rhombohedral Hf₅C₂Ge₂Sn (space group R3m, No. 160)
functional: PET-MAD-S 1.6 (machine-learned potential)
cell volume V (hexagonal axes): 615.7 Å³
number of formula units Z: 3